{"formula": "SnCuAg", "sg": "Pmc2₁", "xc": "r2SCAN+D3(BJ)", "theoretical band gap [eV]": 0.00}
{"formula": "C40 TaSi₂", "xc": "r²SCAN", "vibrational free energy (50 K) [meV/atom]": 48, "vibrational free energy (100 K) [meV/atom]": 47, "vibrational free energy (200 K) [meV/atom]": 36, "vibrational free energy (298 K) [meV/atom]": 17, "vibrational free energy (600 K) [meV/atom]": -84, "vibrational free energy (1000 K) [meV/atom]": -275}
{"formula": "(001)-oriented Zn₃PtBa₂ surface", "sg": "Fmmm", "case": "terminated by half a plane of Ba, with 2 Zn beneath", "xc": "r²SCAN", "outer atoms move out from slab middle (Ba) [Å]": -0.15}
{"formula": "Al₂GaRhSc₃Si₂", "sg": "Amm2", "xc": "r²SCAN", "wavelength (dip in reflectance) [nm]": 520, "reflectance (dip in reflectance) [%]": 45}
{"formula": "SrGe₃Se₄", "sg": "Pm", "xc": "r2SCAN+rVV10", "electron mass (at 5° from a) [m_e]": 0.23, "electron mass (along b) [m_e]": 0.25, "electron mass (at 5° from the normal to the ab plane) [m_e]": 4.1}
{"formula": "TaLi5Zn4", "sg": "P4/mmm", "xc": "GGA-PBEsol", "remark": "without LO-TO splitting", "top optical phonon [cm-1]": 360}
{"formula": "NbS", "sg": "I4₁md", "xc": "r²SCAN", "nearest neighbours (Nb–S) [Å]": 2.51}
{"formula": "NbZr₂YO₈", "sg": "I4̄", "xc": "GGA-PBEsol", "lowest optical phonon at the zone centre (negative if imaginary) [cm⁻¹]": 103.5, "mean electronic relative permittivity": 5.374, "long-wavelength refractive index (mean over directions)": 2.318, "birefringence (extraordinary less ordinary index)": -0.055}